Simulation summary

formula  space group  theory  result  experiment
CsZr₂(AsO₄)₃  R3̄c  r2SCAN  constant-volume heat capacity (Cv, 50 K) 76 J/(mol K); constant-volume heat capacity (Cv, 100 K) 162 J/(mol K); constant-volume heat capacity (Cv, 200 K) 274 J/(mol K); constant-volume heat capacity (Cv, 298 K) 333 J/(mol K); constant-volume heat capacity (Cv, 600 K) 407 J/(mol K); constant-volume heat capacity (Cv, 1000 K) 432 J/(mol K)  -
Fe3GeTe2  P63/mmc  r²SCAN+rVV10  energy above the convex hull 18 meV per atom; E_coh 4.05 eV per atom; electronic density of states at the Fermi level N(EF) 0.38 per eV per atom; bare Sommerfeld coefficient 5.34 mJ/(mol K²); ρ 7.05 g/cm^3; formation enthalpy with spin-orbit coupling -0.075 eV per atom  density = 7.3 g/cm³ (hexagonal, calculated from X-ray cell)
YRu₂AsP  I4mm  PBEsol+DMFT  linear specific heat coefficient γ 5.345 mJ/(mol K²)  -
Ca₄Al₆O₁₂Te  I4̄3m  a learned potential, quasi-harmonic to first order, at constant pressure, without any electrons' part, on a structure that the potential relaxed and DFT didn't  heat capacity at constant pressure at 300 K by a learned potential 405 J/(mol K)  -
La₆Sn₂SbTe₃  C2/m  r²SCAN+rVV10  energy above the convex hull 5 meV per atom; E_coh 5.09 eV per atom; electronic density of states at the Fermi level N(EF) 0.24 per eV per atom; bare Sommerfeld coefficient 7.0 mJ/(mol K²); ρ 6.26 g/cm^3; formation enthalpy with spin-orbit coupling -1.535 eV per atom  -
YbPtP  P6̄m2  r2SCAN  energy above the convex hull 12 meV per atom; E_coh 5.06 eV per atom; electronic density of states at the Fermi level N(EF) 1.34 per eV per atom; bare Sommerfeld coefficient 9.45 mJ/(mol K²); ρ 11.56 g/cm^3; formation enthalpy with spin-orbit coupling -1.368 eV per atom  -
Ba₆Ge₂ON  P2₁/c  r²SCAN+rVV10  energy above the convex hull 25 meV per atom; E_coh 4.02 eV per atom; electronic density of states at the Fermi level N(EF) 0.74 per eV per atom; bare Sommerfeld coefficient 17.5 mJ/(mol K²); ρ 5.37 g/cm^3  -
Sr2MgAlN3  P21/c  PET-MAD, harmonic, on a structure that the potential relaxed and DFT didn't  upper-to-lower edge frequency ratio of the lowest phonon band gap (machine-learning potential, 1 if no gap) 1.05; ZPE (MLIP) 62.4 meV per atom; vibrational entropy at 298 K by a learned potential 143.5 J/(mol K)  -